Calculated properties

[HSE06] WBeSi10C12 [No. 111]: calculated Eg (with SOC) = 2.27 eV
[HSE06] ordered YTe0.75S0.25 [No. 65]: calculated Eg (with SOC) = 0.00 eV
[r²SCAN] WFe2 [No. 227]: calculated Eg (with SOC) = 0.00 eV
[HSE06] ZnS0.967O0.033 [No. 186], random solid solution: calculated Eg (with SOC) = 3.18 eV, calculated bandgap bowing coefficient b = 6.59 eV
[r²SCAN] Rh2AuGe4 [No. 166]: calculated Eg (with SOC) = 0.00 eV
[HSE06] AuSn2Se4 [No. 9]: calculated Eg (with SOC) = 0.00 eV
[r²SCAN] MgRuIr2Ga4 [No. 166]: calculated Eg (with SOC) = 0.00 eV
[r²SCAN] YRh5Sn2 [No. 71]: calculated Eg (with SOC) = 0.00 eV
[HSE06] Y6SnSe3S2 [No. 12]: calculated Eg (with SOC) = 0.00 eV
[HSE06] Sc0.125Bi0.875VO4 [No. 141], random solid solution: calculated Eg (with SOC) = 3.65 eV, calculated bandgap bowing coefficient b = 1.10 eV, optical bowing coefficient including spin–orbit interaction = 1.22 eV
[r²SCAN] ScHf2Fe4Si4 [No. 12]: calculated Eg (with SOC) = 0.00 eV
[HSE06] PbZn7Al16O32 [No. 215]: calculated Eg (with SOC) = 3.62 eV
[r2SCAN+rVV10] NiTe [No. 129]: calculated Eg (with SOC) = 0.00 eV
[HSE06] LaO(O2) [Cmcm]: calculated Eg (with SOC) = 1.39 eV
[HSE06] Ba0.233Sr0.767S3 [No. 113], random solid solution: calculated Eg (with SOC) = 2.54 eV, calculated bandgap bowing coefficient b = 0.01 eV
[HSE06] ordered Hf0.875Zr0.125O2 [No. 119]: calculated Eg (with SOC) = 6.23 eV
[HSE06] ordered InTe0.5Se0.5 [No. 99]: calculated Eg (with SOC) = 0.00 eV
[r²SCAN] BaPdIn2Sn [No. 107]: calculated Eg (with SOC) = 0.00 eV
[HSE06] Ba2GaSb2 [Ibam]: calculated Eg (with SOC) = 0.00 eV
[HSE06] In2BiSb [No. 115]: calculated Eg (with SOC) = 0.00 eV
[r²SCAN] HfCu4Al [F-43m]: calculated Eg (with SOC) = 0.00 eV
[HSE06] CsCoOsP2 [I-4m2]: calculated Eg (with SOC) = 0.00 eV
[r²SCAN] WTe3O12 [No. 2]: calculated Eg (with SOC) = 2.51 eV
[r2SCAN+rVV10] Fr4BiSbCl12 [No. 123]: calculated Eg (with SOC) = 0.61 eV